Simulation summary

We ran HSE06 on rhombohedral BaSbO3 (No. 146) and found that its unit cell volume (hexagonal axes, Z = 6) is 513.7 Å³ and its volume per atom is 17.12 Å³. When rhombohedral SrAg3 (No. 166) is calculated with PBEsol, the unit cell volume (hexagonal axes, Z = 3) is 290.1 Å³ and the volume per atom is 24.18 Å³. We ran SCAN on tetragonal Ga2NP (No. 115) and found that its unit cell volume is 61.83 Å³ and its number of atoms in the cell is 4. We ran PBEsol on Au2AgCd (P4/mmm) and found that its unit cell volume (4 atoms) is 69.79 Å³. When monoclinic As2Se3 (No. 12) is calculated with PET-OMat-S+D3(BJ) (machine-learned potential), the unit cell volume is 466.2 Å³ and the number of atoms in the cell is 20. When orthorhombic FeW3Co2Ni2 (No. 35) is calculated with LDA, the unit cell volume is 191.4 Å³ and the number of atoms in the cell is 16. We ran B3LYP on α-GeSe (Pnma) (remark: it relaxed far from the starting structure) and found that its unit cell volume is 242.6 Å³ and its number of formula units Z is 4. We ran PBE on trigonal Hg3S2Se (No. 156) and found that its unit cell volume (Z = 1) is 169.2 Å³.